Simulation summary

KLi2WO3F3 (Immm) was studied in r2SCAN+rVV10, where its volume of the unit cell equals 492.8 Å³ and its number of formula units Z equals 4.
VMoC (I-4m2) was studied in GGA-PBEsol, where its volume of the unit cell equals 139.2 Å³ and its number of atoms in the cell equals 12.
Within r2SCANh, Cu16In8Al7ReS32 (P-4) is found to have a volume of the unit cell of 1265 Å³ and a number of atoms in the cell of 64.
Within HSE, BaAgCuS2 (Cmme) is found to have a volume of the unit cell (20 atoms) of 443.6 Å³.
Within PET-OMat-S (machine-learned potential), MgYPd (Pnma) is found to have a volume of the unit cell (12 atoms) of 262.4 Å³.
Pt5ZnAl2 (Cmmm) was studied in r²SCAN, where its volume of the unit cell (16 atoms) equals 232.0 Å³ and its volume per atom equals 14.50 Å³.
AgCu2AuSn2 (I4mm) was studied in GGA-PBE, where its volume of the unit cell (12 atoms) equals 230.1 Å³.
Pd3MgIn2 (P-3m1) was studied in LDA, where its volume of the unit cell (Z = 1) equals 96.09 Å³.
Within HSE, BaSrTiO4 (I4mm) is found to have a volume of the unit cell (14 atoms) of 201.2 Å³.
La5Si3 (I4/mcm) was studied in MS2, where its volume of the unit cell (Z = 4) equals 874.6 Å³.
Within r²SCAN, wurtzite gallium monoarsenide (P6_3mc) is found to have a volume of the unit cell (4 atoms) of 91.12 Å³.
Within PBE+D3(BJ), potassium bromide (Pm-3m) is found to have a volume of the unit cell (2 atoms) of 61.66 Å³.
Within r²SCAN, Tl7Sc9O24 (R-3) is found to have a volume of the unit cell (hexagonal axes, Z = 3) of 1584 Å³.
Within GGA-PBEsol, Sc2AlGa3N6 (Pm) is found to have a volume of the unit cell (Z = 1) of 118.8 Å³.
Within r2SCAN+rVV10, tetraphosphorus hexasulfide (P2_1/m) is found to have a volume of the unit cell (Z = 2) of 471.4 Å³ and a volume per atom of 23.57 Å³.
ordered Ba0.25Sr0.75WON2 (P1) was studied in r2SCANh, where its volume of the unit cell equals 267.8 Å³, its number of atoms in the cell equals 20 and its volume per atom equals 13.39 Å³.
Within r²SCAN, MoW2Co (Ama2) is found to have a volume of the unit cell (16 atoms) of 234.4 Å³.
ZnBe2Te3 (Cc) was studied in r2SCAN+rVV10, where its volume of the unit cell (24 atoms) equals 580.1 Å³.
defect zinc-blende Si3P4 was studied in LAK, where its volume of the unit cell (Z = 1) equals 135.0 Å³ and its volume per atom equals 19.29 Å³.
Within r2SCAN+rVV10, BaPt (P6_3/mmc) is found to have a volume of the unit cell (4 atoms) of 119.5 Å³ and a volume per atom of 29.87 Å³.
TiNi4 (I4/m) was studied in SevenNet-l3i5 (machine-learned potential), where its volume of the unit cell (Z = 2) equals 114.9 Å³.
RbNaSe (Pnma) was studied in GGA-PBE, where its volume of the unit cell equals 372.6 Å³, its number of atoms in the cell equals 12 and its volume per atom equals 31.05 Å³.
RaSiO3 (P6_3/mmc) was studied in r²SCAN, where its volume of the unit cell equals 136.7 Å³ and its number of atoms in the cell equals 10.
Within GGA-PBEsol, YHf2Zr (P-6m2) is found to have a volume of the unit cell (4 atoms) of 94.07 Å³.
La2Ir3Pd4 (Fmmm) was studied in MACE-MPA-0 (machine-learned potential), where its volume of the unit cell equals 684.9 Å³ and its number of atoms in the cell equals 36.
FeCo5 (Cmmm) was studied in SevenNet-0 (machine-learned potential), where its volume of the unit cell equals 132.8 Å³, its number of atoms in the cell equals 12 and its volume per atom equals 11.07 Å³.
Rh2AgZn3 (Cmmm) was studied in SevenNet-l3i5 (machine-learned potential), where its volume of the unit cell equals 174.1 Å³, its number of atoms in the cell equals 12 and its volume per atom equals 14.51 Å³.
Within WC, KNaMnH6 (F-43m) is found to have a volume of the unit cell (Z = 4) of 461.7 Å³.
Within r2SCAN+rVV10, ScTi4P5 (P6_3/mmc) is found to have a volume of the unit cell (Z = 8) of 1278 Å³.
cubic antiperovskite Ca3NAs was studied in PET-OMat-S+D3(BJ) (machine-learned potential), where its volume of the unit cell equals 104.1 Å³ and its number of atoms in the cell equals 5.
Within AM05, W2Si (P-31m) is found to have a volume of the unit cell of 156.0 Å³ and a number of atoms in the cell of 9.
Within r²SCAN, antiperovskite Fe3RhN (Pm-3m) is found to have a volume of the unit cell of 56.50 Å³, a number of atoms in the cell of 5 and a volume per atom of 11.30 Å³.